Ti2Pd2GeSi in R3m
functional: SevenNet-l3i5 (machine-learned potential)
volume: 17 Å³ per atom